rhombohedral lanthanum aluminum oxide (space group R3̄c, rhombohedral)
functional: r2SCANh
unit cell volume (hexagonal axes, Z = 6): 325.2 Å³
volume per atom: 10.84 Å³

LuNiGa (space group P6̄2m, hexagonal)
functional: r2SCAN meta-GGA
unit cell volume: 150.0 Å³
number of formula units Z: 3

In₂AlP₂As (space group P3m1, trigonal)
functional: GFN1-xTB (tight binding)
unit cell volume (Z = 1): 147.6 Å³

Mg3MnO4 (space group Pmmm)
functional: DFT (PBEsol)
unit cell volume (Z = 1): 77.44 Å³
volume per atom: 9.680 Å³

LiAgGe (space group P6₃/mmc, hexagonal)
functional: DFT (PBEsol)
unit cell volume (Z = 2): 98.10 Å³
volume per atom: 16.35 Å³

Zn₃PtO₅ (space group Pmn2₁, orthorhombic)
functional: r2SCAN meta-GGA
unit cell volume (Z = 8): 815.8 Å³

ZrMoSe₄ (space group Pmmn, orthorhombic)
functional: rVV10
unit cell volume (12 atoms): 280.4 Å³

GaBNP (space group P3m1, trigonal)
functional: DFT (PBEsol)
unit cell volume: 46.81 Å³
number of formula units Z: 1

W₃Ta (space group R3̄m, rhombohedral)
functional: HISS
unit cell volume (hexagonal axes, Z = 3): 193.6 Å³

Ca₂CdAsBi (space group Cmc2₁, orthorhombic)
functional: MACE-MPA-0 (machine-learned potential)
unit cell volume (Z = 4): 572.2 Å³

Zr₃V₄Fe₂ (space group P1̄, triclinic)
functional: DFT (PBEsol)
unit cell volume (18 atoms): 272.2 Å³
volume per atom: 15.12 Å³

cubic dicalcium germanide
functional: DFT (PBE)
unit cell volume (Z = 4): 374.2 Å³

γ-lead tetragermanate
functional: PET-MAD-S 1.6 (machine-learned potential)
unit cell volume: 357.1 Å³
number of atoms in the cell: 28

RbBrF₂ (space group R3̄m, rhombohedral)
functional: HSE06 hybrid DFT
unit cell volume (hexagonal axes): 335.5 Å³
number of formula units Z: 3

CsRbAgInBr₆ (space group F4̄3m, cubic)
functional: DFT (PBE)
unit cell volume: 1405 Å³
number of formula units Z: 4

NbAu (space group Cmme, orthorhombic)
functional: r2SCAN meta-GGA
unit cell volume: 141.2 Å³
number of atoms in the cell: 8

WTi₃C₄ (space group I4/mmm, tetragonal)
functional: DFT (PBEsol)
unit cell volume (Z = 2): 158.4 Å³

HfRuNiSi₂ (space group I4̄m2, tetragonal)
functional: PET-OMat-S (machine-learned potential)
unit cell volume (Z = 2): 145.1 Å³

MgCdZn2Te2Se2 (space group C2)
functional: DFT (PBEsol)
unit cell volume: 440.4 Å³
number of atoms in the cell: 16

NbMo₃ (space group P4/mmm, tetragonal)
functional: DFT (PBEsol)
unit cell volume (Z = 1): 63.18 Å³
volume per atom: 15.79 Å³

MnMo (space group P4/nmm, tetragonal)
functional: DFT (PBEsol)
remark: not the ground state
unit cell volume: 52.83 Å³
number of formula units Z: 2
volume per atom: 13.21 Å³

CsCN (caesium cyanide) (space group Pmmn, orthorhombic)
functional: MACE-MPA-0 (machine-learned potential)
unit cell volume (6 atoms): 188.5 Å³

TaSe₂I₂ (space group P1̄, triclinic)
functional: HSE06+D3
unit cell volume: 279.6 Å³
number of formula units Z: 2

W₂TcBe₃ (space group P6₃/mmc, hexagonal)
functional: r2SCAN meta-GGA
unit cell volume (12 atoms): 141.2 Å³
volume per atom: 11.77 Å³

BeCN₂ (space group I4̄2d, tetragonal)
functional: r2SCAN+rVV10
unit cell volume (Z = 8): 297.6 Å³

Ba₃SrNi₂H₈ (space group Amm2, orthorhombic)
functional: PET-OMat-S (machine-learned potential)
unit cell volume: 472.6 Å³
number of formula units Z: 2

InAuO (space group Cmme, orthorhombic)
functional: DFT (PBEsol)
unit cell volume: 236.4 Å³
number of atoms in the cell: 12

Co3Zn5 (space group Fmmm)
functional: r2SCAN meta-GGA
unit cell volume (Z = 4): 394.6 Å³

Hg₄S₃Se (space group Cm, monoclinic)
functional: Stillinger-Weber (force field)
unit cell volume: 413.3 Å³
number of atoms in the cell: 16
volume per atom: 25.83 Å³

Zr2C (space group P-3m1)
functional: SevenNet-l3i5 (machine-learned potential)
unit cell volume (3 atoms): 53.78 Å³

Ca₂Si₃O₈ (space group C2/m, monoclinic)
functional: HSE06 hybrid DFT
unit cell volume (Z = 2): 270.0 Å³

Ba₃Ca (space group Pmm2, orthorhombic)
functional: r2SCAN meta-GGA
unit cell volume: 236.3 Å³
number of atoms in the cell: 4